| formula | symmetry | case | functional | remark | result |
|---|---|---|---|---|---|
| LiFePtO$_4$ | Imma, orthorhombic | - | r2SCAN | - | formation energy -1.37 eV/atom |
| delta-FeAl$_3$Si$_2$ | Pbcn, orthorhombic | - | r2SCAN | - | density ρ 3.76 g/cm^3; energy above the lowest-energy combination of other phases 16 meV per atom; atomization energy per atom 4.28 eV/atom; electronic density of states at the Fermi level N(E$_F$) 0.29 per eV per atom |
| SrRhPdAs$_2$ | I$\bar{4}$m2, tetragonal | - | r2SCAN | - | average volume of strontium atoms by Bader partitioning 18.2 Å³; average volume of rhodium atoms by Bader partitioning 19.6 Å³; average volume of palladium atoms by Bader partitioning 18.9 Å³; average volume of arsenic atoms by Bader partitioning 21.0 Å³ |
| SrAuSb | P$\bar{6}$m2, hexagonal | - | r2SCAN | without LO-TO splitting | highest Γ-point phonon frequency 149 1/cm |
| Th$_6$BSe$_3$S$_2$ | C2/m, monoclinic | - | r2SCAN | - | computed band gap in the presence of spin-orbit coupling 0.00 eV |
| HfCoNiSn | F-43m | - | r2SCAN | - | unsigned on-site spin magnetic moment (Co, w/ SOC) 1.41 Bohr magnetons; unsigned on-site spin magnetic moment (Ni, w/ SOC) 0.15 Bohr magnetons |
| BeCdGe2P4 | I-4 | Li on Cd's site | r2SCAN with HSE06 band edges | - | acceptor ionization energy (0/-1) 0.04 eV; (0/-1) acceptor level below the conduction band 1.68 eV |
| Sr$_3$Fe$_2$TeO$_9$ | P$\bar{3}$c1, trigonal | - | r2SCAN+U | has imaginary modes; without LO-TO splitting | highest Γ-point phonon frequency 765 1/cm |